{"compound": "Ti7Ca2O16", "space_group": "R-3", "system": "absolute temperature 300 K", "method": "r2SCAN meta-GGA", "median free path of the heat carriers [nm]": 12, "median velocity of the phonons responsible for heat conduction [km s⁻¹]": 4.5, "median τ_ph (heat carriers) [ps]": 2.2}
{"compound": "TiAlN2", "space_group": "P4/mmm", "system": "absolute temperature 300 K", "method": "r2SCAN meta-GGA", "median free path of the heat carriers [nm]": 42, "median velocity of the phonons responsible for heat conduction [km s⁻¹]": 5.8, "median τ_ph (heat carriers) [ps]": 7.2}
{"compound": "Ga4CdP4S", "space_group": "R3m", "system": "absolute temperature 300 K", "method": "r2SCAN meta-GGA", "median free path of the heat carriers [nm]": 140, "median velocity of the phonons responsible for heat conduction [km s⁻¹]": 2.6, "median τ_ph (heat carriers) [ps]": 57}
{"compound": "CrPTeS3", "space_group": "C2/m", "system": "at 600 K", "method": "r²SCAN+rVV10", "median free path of the heat carriers [nm]": 33, "median velocity of the phonons responsible for heat conduction [km s⁻¹]": 2.4, "median τ_ph (heat carriers) [ps]": 13}
{"compound": "Ti2HfS6", "space_group": "P-31m", "system": "absolute temperature 300 K", "method": "r²SCAN+rVV10", "median free path of the heat carriers [nm]": 92, "median velocity of the phonons responsible for heat conduction [km s⁻¹]": 3.0, "median τ_ph (heat carriers) [ps]": 30}
{"compound": "SnGaON", "space_group": "Pca21", "system": "absolute temperature 600 K", "method": "r²SCAN+rVV10", "median free path of the heat carriers [nm]": 130, "median velocity of the phonons responsible for heat conduction [km s⁻¹]": 2.7, "median τ_ph (heat carriers) [ps]": 41}
{"compound": "Ni4TiZr2Sb4", "space_group": "I-42m", "system": "absolute temperature 300 K", "method": "r2SCAN meta-GGA", "median free path of the heat carriers [nm]": 64, "median velocity of the phonons responsible for heat conduction [km s⁻¹]": 2.8, "median τ_ph (heat carriers) [ps]": 20}
{"compound": "xenotime-type LuPO4", "system": "absolute temperature 300 K", "method": "r2SCAN meta-GGA", "median free path of the heat carriers [nm]": 84, "median velocity of the phonons responsible for heat conduction [km s⁻¹]": 3.3, "median τ_ph (heat carriers) [ps]": 25}
{"compound": "CrCu2S4", "space_group": "P-42m", "system": "absolute temperature 600 K", "method": "r²SCAN+rVV10", "median free path of the heat carriers [nm]": 21, "median velocity of the phonons responsible for heat conduction [km s⁻¹]": 2.9, "median τ_ph (heat carriers) [ps]": 7.1}
{"compound": "Al4CON2", "space_group": "I-42m", "system": "at 300 K", "method": "r2SCAN meta-GGA", "median free path of the heat carriers [nm]": 72, "median velocity of the phonons responsible for heat conduction [km s⁻¹]": 5.8, "median τ_ph (heat carriers) [ps]": 12}
{"compound": "Ga3K", "space_group": "I-4m2", "system": "absolute temperature 300 K", "method": "r2SCAN meta-GGA", "median free path of the heat carriers [nm]": 24, "median velocity of the phonons responsible for heat conduction [km s⁻¹]": 2.3, "median τ_ph (heat carriers) [ps]": 9.5}
{"compound": "CaV2O10P2", "space_group": "Fdd2", "system": "absolute temperature 600 K", "method": "r²SCAN+U", "median free path of the heat carriers [nm]": 9.1, "median velocity of the phonons responsible for heat conduction [km s⁻¹]": 3.9, "median τ_ph (heat carriers) [ps]": 2.3}